TaPd₂ (I4/mmm, no. 139)
functional: PBEsol+DMFT
electronic heat capacity coefficient γ: 3.498 mJ/(mol K²)

CaCuO₂ (P4/mmm, no. 123), ε_biax = +1.6% in the (110) plane, all other strains zero
functional: PBEsol+DMFT
electronic heat capacity coefficient γ: 4.024 mJ/(mol K²)

IrCo, (010)-oriented slab, film thickness ca. 8 Å, {0001} surface in the underlying hexagonal setting, Pt substitution at the outermost Co positions
functional: PBEsol+DMFT
electronic heat capacity coefficient γ: 11.880 mJ/(mol K²)

RhSn (P63/mmc)
functional: PBEsol+DMFT
electronic heat capacity coefficient γ: 1.804 mJ/(mol K²)

PtMo₂Se₄Te₂ (P6̄m2, no. 187)
functional: PBEsol+DMFT
electronic heat capacity coefficient γ: 6.336 mJ/(mol K²)

HfTi₂Te₆ (P3̄1m, no. 162), -3% isotropic strain within the (0001) plane
functional: PBEsol+DMFT
electronic heat capacity coefficient γ: 11.133 mJ/(mol K²)

La₂PdGa (P4/mmm, no. 123), (110) surface plane, 5.1-Å-thick slab
functional: PBEsol+DMFT
electronic heat capacity coefficient γ: 11.980 mJ/(mol K²)

Ni₃Al₃Si (R3̄m, no. 166)
functional: PBEsol+DMFT
electronic heat capacity coefficient γ: 5.516 mJ/(mol K²)

Cr4CoNiB4 (Pmmm), +2% biaxial strain in the (100) plane
functional: PBEsol+DMFT
electronic heat capacity coefficient γ: 24.70 mJ/(mol K²)

tetragonal CrB (I41/amd), at 5 GPa
functional: PBEsol+DMFT
electronic heat capacity coefficient γ: 2.892 mJ/(mol K²)

CaScNi₂Al₄ (Amm2, no. 38)
functional: PBEsol+DMFT
electronic heat capacity coefficient γ: 10.040 mJ/(mol K²)

CoNiGaHg (Pmmm, no. 47)
functional: PBEsol+DMFT
electronic heat capacity coefficient γ: 6.184 mJ/(mol K²)

VPtS₄ (C2/m, no. 12), free-standing 2D crystal, 1L nanosheet
functional: PBEsol+DMFT
electronic heat capacity coefficient γ: 15.834 mJ/(mol K²)

VMnIrRh (Pmmm, no. 47)
functional: PBEsol+DMFT
electronic heat capacity coefficient γ: 33.384 mJ/(mol K²)

Zr₂OsCo (R3̄m, no. 166), ε_biax = +3% in the (110) plane, all other strains zero
functional: PBEsol+DMFT
remark: not the ground state
electronic heat capacity coefficient γ: 23.220 mJ/(mol K²)

titanium (Ti) (Fddd, no. 70)
functional: PBEsol+DMFT
electronic heat capacity coefficient γ: 6.814 mJ/(mol K²)
measured: Ti (P63/mmc): Sommerfeld coefficient 3.3 mJ/(mol K²) (normal state)

Sc₄TiO₄ (I4/m, no. 87), at the lattice parameters of Sc₄TiN₄
functional: PBEsol+DMFT
electronic heat capacity coefficient γ: 21.249 mJ/(mol K²)

Ta2WVTe8 (P3m1)
functional: PBEsol+DMFT
electronic heat capacity coefficient γ: 37.50 mJ/(mol K²)

SrCo₂Sb₂ (I4/mmm, no. 139), (101) surface plane, 12.0-Å-thick slab
functional: PBEsol+DMFT
electronic heat capacity coefficient γ: 51.70 mJ/(mol K²)

VWS₃Se (P3m1, no. 156), at 6 GPa
functional: PBEsol+DMFT
electronic heat capacity coefficient γ: 11.466 mJ/(mol K²)

dicobalt phosphide (Co₂P) (Fm3̄m, no. 225)
functional: PBEsol+DMFT
electronic heat capacity coefficient γ: 4.482 mJ/(mol K²)

Ti₃NiS₆ (R3̄, no. 148)
functional: PBEsol+DMFT
electronic heat capacity coefficient γ: 11.98 mJ/(mol K²)
measured: Ni0.3333TiS2 (alloy): Sommerfeld coefficient 10 mJ/(mol K²)

Fe₂SiGe (P2₁, no. 4)
functional: PBEsol+DMFT
electronic heat capacity coefficient γ: 16.224 mJ/(mol K²)

Co₅Ni₇ (C2/m, no. 12)
functional: PBEsol+DMFT
electronic heat capacity coefficient γ: 255.2 mJ/(mol K²)